DFT results

| formula | symmetry | system | functional | result |
|---|---|---|---|---|
| ScAsS | #11 | temperature: 300 | Boltzmann equation in r²SCAN | mode-averaged phonon linewidth normalized by frequency at room temperature with the r2SCAN meta-GGA 1.0 %; off-diagonal fraction κOD/κL at room temperature (BTE, r2SCAN) 1.90 % |
| LiLaSe2 | R-3m | - | Boltzmann equation in r²SCAN | mode-averaged phonon linewidth normalized by frequency at room temperature with the r2SCAN meta-GGA 45.1 % |
| CuCaSF | #129 | - | Boltzmann equation in r²SCAN | mode-averaged phonon linewidth normalized by frequency at room temperature with the r2SCAN meta-GGA 8.1 % |